| Crystal | Space group | Functional | F_vib(50 K) [meV per atom] | F_vib(100 K) [meV per atom] | F_vib(200 K) [meV per atom] | F_vib(298 K) [meV per atom] | F_vib(600 K) [meV per atom] | F_vib(1000 K) [meV per atom] |
|---|---|---|---|---|---|---|---|---|
| rhombohedral CrFe3O8Zn2 | #166 | r2SCAN+U | 67 | 66 | 59 | 45 | -36 | -198 |
| orthorhombic lithium gallium sulfide | - | DFT-r2SCAN | 47 | 45 | 32 | 11 | -96 | -295 |
| orthorhombic F5In3O2 | #62 | DFT-r2SCAN | 54 | 52 | 41 | 22 | -76 | -262 |
| monoclinic B4O8Th | #15 | DFT-r2SCAN | 117 | 117 | 112 | 104 | 52 | -65 |
| weberite-type Ag2CrF7Ni | #74 | r2SCAN+U | 46 | 43 | 27 | 3 | -113 | -323 |
| monoclinic LaO6RuSr2 | #14 | DFT-r2SCAN | 53 | 50 | 38 | 17 | -87 | -281 |
| orthorhombic CaCuS2TeY | #63 | DFT-r2SCAN | 30 | 26 | 6 | -25 | -163 | -405 |
| cubic Cr4MnSe8Zn | #216 | DFT-r2SCAN | 33 | 29 | 12 | -16 | -145 | -375 |
| hexagonal Bi4CaO13Si3 | #173 | DFT-r2SCAN | 70 | 68 | 56 | 36 | -58 | -238 |
| rhombohedral AlInO2 | #166 | DFT-r2SCAN | 70 | 69 | 61 | 46 | -35 | -198 |
| tetragonal B2CS | #122 | DFT-r2SCAN | 119 | 119 | 117 | 112 | 71 | -32 |
| monoclinic Au3C2O8 | #14 | DFT-r2SCAN | 92 | 89 | 78 | 61 | -25 | -189 |
| orthorhombic Ba2La2Mn4O11 | #65 | r2SCAN+U | 55 | 53 | 42 | 23 | -74 | -260 |
| BaZn(SeO4)2 | R-3 | DFT-r2SCAN | 69 | 66 | 54 | 35 | -61 | -242 |
| monoclinic Li5O5Ta | #12 | DFT-r2SCAN | 73 | 72 | 66 | 53 | -22 | -176 |
| V4AlC3 MAX phase | P63/mmc | DFT-r2SCAN | 78 | 78 | 72 | 61 | -9 | -155 |